First-principles data

Mn₄F₁₁ [P1] | r2SCAN+U | cell volume: 190.2 Å³ | number of formula units Z: 1 | volume per atom: 12.68 Å³